Computed values

Formula & Symmetry & Functional & Result \\
\hline
Ta2NbRu3 & P4/mmm & PET-MAD-S 1.6 (machine-learned potential) & unit-cell volume (6 atoms) 95.34 Å³; volume per atom 15.89 Å³ \\
Al2SiSe & R-3m & DFT (r2SCAN) & unit-cell volume (hexagonal axes, 12 atoms) 221.3 Å³ \\
hcp Cu & - & DFT (r2SCAN) & unit-cell volume 22.90 Å³; number of atoms in the cell 2 \\
Co2PtPd & P4/mmm & DFT (PBE) & unit-cell volume (Z = 1) 53.63 Å³; volume per atom 13.41 Å³ \\
MoHg7P12N & P63 & r2SCAN+rVV10 & unit-cell volume (Z = 2) 875.3 Å³; volume per atom 20.84 Å³ \\
LaCuAs2 & R-3m & DFT (r2SCAN) & unit-cell volume (hexagonal axes, Z = 3) 253.4 Å³ \\
CsCl-type MnPd & - & DFT (r2SCAN) & unit-cell volume (2 atoms) 30.02 Å³ \\
Sr24MoSi7O7N & P1 & r2SCAN+rVV10 & unit-cell volume (40 atoms) 1033 Å³ \\
CaMgPt4 & F-43m & SevenNet-0 (machine-learned potential) & unit-cell volume 440.2 Å³; number of atoms in the cell 24 \\
MgSn24S53 & Cm & r2SCAN+rVV10 & unit-cell volume 3771 Å³; number of formula units Z 2 \\
Ca2Ag3In2 & C2/m & PET-OMAD-S (machine-learned potential) & unit-cell volume 324.7 Å³; number of formula units Z 2 \\
LaNi4Zn2 & I4/mmm & DFT (PBEsol) & unit-cell volume (Z = 2) 193.8 Å³ \\
α-W2C & P-3m1 & SG4 & unit-cell volume 37.06 Å³; number of atoms in the cell 3 \\
MgSn(SO4)3 & R3c & DFT (r2SCAN) & unit-cell volume (hexagonal axes) 1417 Å³; number of atoms in the cell 102; volume per atom 13.89 Å³ \\
KSnP & P63/mmc & DFT (PBEsol) & unit-cell volume 183.3 Å³; number of atoms in the cell 6 \\
MnSb & Cmcm & PW91 & unit-cell volume 164.1 Å³; number of atoms in the cell 8; volume per atom 20.52 Å³ \\